DFT results

Au3 Hf2 Pd1 in P4mm, no. 99 by PBEsol => unit-cell volume 105.4 Å³, number of atoms in the cell 6, volume per atom 17.56 Å³
Ga4P3N in Pm-3m by PBEsol => cell volume V 119.4 Å³, number of formula units Z 1
Re2Os5C in P-6m2 by r2SCAN => volume of the unit cell (Z = 1) 104.8 Å³
YTaO4 in P21 by SevenNet-0+D3(BJ) (machine-learned potential) => cell volume V (12 atoms) 144.0 Å³, volume per atom 12.00 Å³
MgSnP in P4/nmm by r2SCAN => unit-cell volume 135.7 Å³, number of atoms in the cell 6
rock-salt PbTe in Fm-3m by PBEsol => unit cell volume 267.5 Å³, number of formula units Z 4
Bi2 S1 Se2 in Pnma, no. 62 by PBEsol => unit cell volume (Z = 4) 534.0 Å³
Eu1 Hf1 N2 in Fd-3m, no. 227 by r2SCAN => unit cell volume (Z = 16) 872.3 Å³